crystal & symmetry & case & method & result \\
\hline
Pb3Ta4O13 & R3m & Tl on Pb's site & the study of a defect (r²SCAN, against HSE06's band edges) & energy of formation of the defect with the Fermi energy at the gap centre, in the growth limit that favours it 0.22 eV; defect-related photoluminescence (PL) peak energy 2.11 eV; classical capture barrier 1.40 eV \\
SbCl2F3 & Cm & - & r²SCAN+D4 & E_f -1.8 eV atom⁻¹ \\
Na2CuNiF6 & P21/c & - & r²SCAN+U & maximum local magnetic moment 1.73 μ_B; magnetisation μ0M 0.00 T; energetic preference for ferromagnetism over the lowest-lying alternative ordering -24 meV per magnetic atom \\
In2GaPAs2 & I-4m2 & - & PBEsol & mean atomic volume 25 Å³/atom \\
Ca2NI & R-3m & - & r2SCAN & net spin moment 0.0 μB/atom \\
K2Ag2BH4 & R3m & - & r²SCAN+rVV10 & width of the transparency window above the lowest plasmon 0.15 eV; hyperbolic bandwidth 0.84 eV; CIELAB chroma 7; L* 71; CIELAB red–green component 0.00; b* component in CIE L*a*b* color space 7 \\
TaVH3 & P4/nmm & compare: mixture & PBE & V_atom (PBE) 7.96 Å³/atom; formation energy ΔEf at the Perdew–Burke–Ernzerhof level -0.183 eV atom⁻¹ \\
NaGaGe2O6 clinopyroxene & - & - & r²SCAN+rVV10 & E_f -2.0 eV atom⁻¹ \\